[r2SCAN+rVV10] orthorhombic Ba3O4Zn (Pnma): magnetic moment = 0.00 μB per formula unit
[PBEsol] Ti3O5 (Cmcm): total magnetic moment per formula unit = 1.63 μB
[r2SCAN] hexagonal AsCdCs (P63/mmc): magnetic moment = 0.00 μB per formula unit
[r2SCAN+rVV10] cubic Al10Ba4Sn13 (I-43m): net moment = 0.00 μB/formula unit
[r2SCAN] triclinic Ca3FeMgNaO14Si4 (P1) (remark: the magnetic order is undecided): total magnetic moment = 5.00 μB/formula unit
[LDA] hexagonal FeNiP (P-62m) (remark: other calculations of this phase find no net moment): magnetic moment = 1.22 μB per formula unit
[r2SCAN] monoclinic FeS (iron(II) sulfide) (P2/c): total magnetic moment per formula unit = 0.00 μB
[HSE06] ordered inverse spinel magnesium orthotitanate: net moment m per formula unit = 0.00 μ_B